{"compound": "rhombohedral PbGeP2", "space_group": "R3m", "method": "rev-vdW-DF2", "volume of the unit cell (hexagonal axes) [Å³]": 333.5, "number of atoms in the cell": 12}
{"compound": "monoclinic Cs2H4AsPO8", "space_group": "C2", "method": "PBEsol", "volume of the unit cell (Z = 2) [Å³]": 481.1}
{"compound": "AlCrO3", "space_group": "R3c", "method": "r2SCAN+rVV10", "volume of the unit cell (hexagonal axes, Z = 6) [Å³]": 271.8}
{"compound": "rhombohedral Sn4C3O", "space_group": "R-3m", "method": "MACE-MPA-0 (machine-learned potential)", "volume of the unit cell (hexagonal axes, 24 atoms) [Å³]": 335.4, "volume per atom [Å³]": 13.98}
{"compound": "orthorhombic In3Y2LaO9", "space_group": "Pnma", "method": "HSE06", "volume of the unit cell [Å³]": 793.8, "number of atoms in the cell": 60}
{"compound": "monoclinic SrSbAs2", "space_group": "C2/m", "method": "HISS", "volume of the unit cell (Z = 4) [Å³]": 453.8, "volume per atom [Å³]": 28.36}
{"compound": "orthorhombic Pd5KAs3", "space_group": "Cmcm", "method": "r²SCAN", "volume of the unit cell (36 atoms) [Å³]": 674.6}
{"compound": "zincblende zinc selenide", "method": "PBE", "volume of the unit cell [Å³]": 188.3, "number of atoms in the cell": 8}